Computed values

Q: What does r²SCAN give for LaTh₃Co₂C₄H₂ (C2, no. 5)?
A: The heat of formation is -0.3 eV atom⁻¹.

Task: estimate the HSE result for HfVSe₂Te₂ (P6̄m2, no. 187) (remark: doubtful: it includes the strain energy of another functional's geometry).
Answer: heat of formation -0.7 eV atom⁻¹

Task: estimate the r²SCAN+rVV10 result for Tl₂HfBr₆ (R3̄, no. 148).
Answer: heat of formation -1.4 eV atom⁻¹

Task: estimate the DFT-LDA result for Y₃Au₂Al₇ (R3̄m, no. 166) (remark: doubtful: it includes the strain energy of another functional's geometry).
Answer: heat of formation -0.6 eV atom⁻¹

Task: estimate the r²SCAN result for CaF2 (Pnma).
Answer: heat of formation -4.2 eV atom⁻¹
Experimentally, CaF2 (Fm-3m) has a formation enthalpy of -1215 kJ/mol, or -4.198 eV/atom (298.15 K).

Q: What does r²SCAN+rVV10 give for Sc₄As₂S₃ (Cm, no. 8)?
A: The heat of formation is -1.9 eV atom⁻¹.

Q: What does RPA@r²SCAN give for Mo₂IrCo (P4/mmm, no. 123)?
A: The heat of formation is -0.1 eV atom⁻¹.

Task: estimate the r²SCAN result for SrLa₅In₄ (P4/mmm, no. 123).
Answer: heat of formation -0.5 eV atom⁻¹